Computed values

SnAuYS₃ (Pnma) by DFT-r2SCAN → r.m.s. amplitude of vibration of yttrium parallel to the a axis at 298 K 0.105 Å, √⟨u_b²⟩ of Y at 298 K 0.091 Å, Y c-axis RMS displacement at 298 K 0.107 Å, r.m.s. amplitude of vibration of gold parallel to the a axis at 298 K 0.135 Å, √⟨u_b²⟩ of Au at 298 K 0.136 Å, Au c-axis RMS displacement at 298 K 0.105 Å
C₁₀H₁₀N₄ (P-1) by DFT-HSE06 → calculated band gap 3.41 eV
Cu₄Pd₄Ni (I4/mmm) by DFT-r2SCAN → compression modulus 173 GPa
RuSc₂Si₂ (C2/m) by DFT-r2SCAN → elastic stiffness constant C46 -0.7 GPa
ferruccite (NaBF₄) (Cmcm), electrons in the conduction band by r2SCAN+SOC → maximum PF/τ at room temperature 3.3 ×10¹⁰ W/(m K² s), maximum PF/τ at 600 K 9.3 ×10¹⁰ W/(m K² s), maximum PF/τ at 900 K 17 ×10¹⁰ W/(m K² s)
BiBa₄AsO (I4mm) by r2SCAN+SOC (remark: The undoped crystal's own electrons and holes change the coefficient by 10 μV/K or more up to 10¹⁸ per cm³ at 600 K and up to 10¹⁹ at 900 K, and the second set's often at heavier doping and lower temperature too. Those values hang on the gap, and on giving electrons and holes the same relaxation time. r2SCAN usually makes a gap too narrow. HSE06 gives these bands a gap of 0.70 eV) → a-axis electrical conductivity per relaxation time σ/τ of the undoped material at room temperature 4.3e-05 ×10¹⁸ per Ω m s, a-axis electrical conductivity per relaxation time σ/τ of the undoped material at 600 K 0.021 ×10¹⁸ per Ω m s, a-axis electrical conductivity per relaxation time σ/τ of the undoped material at 900 K 0.21 ×10¹⁸ per Ω m s, undoped electrical conductivity over relaxation time along the c axis at room temperature 6.9e-06 ×10¹⁸ per Ω m s, undoped electrical conductivity over relaxation time along the c axis at 600 K 0.0032 ×10¹⁸ per Ω m s, undoped electrical conductivity over relaxation time along the c axis at 900 K 0.029 ×10¹⁸ per Ω m s
TaP₂ (C2/m) by DFT-r2SCAN → αs (opaque sample) 55 %, visible transmittance T_vis at a film thickness of 10 nm 24 %, width of the hyperbolic region 0.00 eV, absorptive part ε2 of the interband dielectric function averaged from 800 to 2500 nm 13
Ir₂YO₆ (P-31m) by DFT-r2SCAN → mass density 8.43 g/cm³, decomposition energy (negative if stable) 70 meV per atom, energy of cohesion 5.59 eV/atom
Al₇NiRu₆ (R-3), Si_Al (next to 1 Ni and 7 Ru), 1 in 14 by PET-OMat-S (machine-learned potential) → ΔE_sub -0.45 eV
Ir, thin film exposing the (0001) face, about 13 Å thick, with Pd for the outermost Ir by HISS+SOC → calculated band gap 0.00 eV
Al₂Ga₂Cd₃ZnCa₂ (C2), +0.75% shear strain between [001] and [010] by DFT (LDA) → electronic density of states near the Fermi level (within about 0.2 eV) 0.344 states/eV per atom
amorphous ZrO₂-La₂O₃-HfO₂ (18.3 mol% La₂O₃ and 17.8 mol% HfO₂, balance ZrO₂) by r2SCAN+rVV10 (remark: a learned potential made the glass) → minimum thermal conductivity κ_min at room temperature from the Cahill model 0.90 W m-1 K-1, Cahill-Pohl minimum thermal conductivity at high temperature 1.0 W m-1 K-1, compressional wave velocity 5.20 km s⁻¹, transverse acoustic velocity 2.64 km s⁻¹
K3RhO4 (P-1) by DFT-r2SCAN → electron effective mass for density of states calculations 7.8 m_e, effective density of states at the conduction band edge at room temperature 5.5e+20 cm⁻³, energy offset of the second conduction band from the first 0.09 eV, mh* 6.8 m_e, hole DOS mass mdh 8.0 m_e, effective density of states at the valence band edge at room temperature 5.7e+20 cm⁻³
gamma-AlTi (P4/mmm), dilute-limit Ag incorporation by DFT-r2SCAN (remark: it replaces Al; with a chemical potential of -0.74 eV for the replaced atom) → solution energy referenced to the solute's elemental chemical potential 0.15 eV
MgAg2Cu (I-4m2), neutral H interstitial, 36-atom cell by DFT-r2SCAN → largest host-atom relaxation distance 0.105 Å
Y3(BO3)S3 (P-1) by DFT-r2SCAN → modulus of elasticity in shear 50.3 GPa, Young's modulus 130 GPa, Poisson ratio (ν) 0.29, mass density 4.27 g/cm³, incompressibility K 101 GPa, A^U 0.17